Simulation summary

We ran r2SCAN+rVV10 on TlMgCl3 (Pm-3m) and found that its density is 4.61 g/cm³, its energy above competing phases is 13 meV/atom and its cohesive energy is 3.46 eV/atom.
When Tl₂ZnF₄ (I4/mmm, tetragonal) is calculated with DFT-HSE06, the formation energy is -2.1 eV/atom.